Y3SbTe2 (space group P-3m1) by r²SCAN+rVV10 => band centre from the Fermi level (filled shells, Te 5s) -12.92 eV, electrons per atom (filled shells, Te 5p) 4.5, band centre from the Fermi level (filled shells, Te 5p) -4.62 eV
SnAgSb2Te4 (space group P2/m) by r²SCAN+rVV10 => band centre from the Fermi level (filled shells, Te 5p) -3.57 eV
Ag5AsSe6 (space group C2/m) by r²SCAN => band centre from the Fermi level (filled shells, Se 4p) -3.07 eV
La4AsS3 (space group I4/mmm) by r²SCAN+rVV10 => band centre from the Fermi level (filled shells, As 4p) -2.80 eV, electrons per atom (filled shells, S 3p) 4.5, band centre from the Fermi level (filled shells, S 3p) -4.55 eV
FrYbMnSe3 (space group Cmcm) by r²SCAN+rVV10 => band centre from the Fermi level (filled shells, Se 4p) -2.22 eV
SnCuBi2Se5 (space group Cmc2_1) by r²SCAN+rVV10 => band centre from the Fermi level (filled shells, Sn 5s) -6.56 eV, electrons per atom (filled shells, Sn 5p) 1.9, electrons per atom (filled shells, Se 4p) 4.6, band centre from the Fermi level (filled shells, Se 4p) -3.25 eV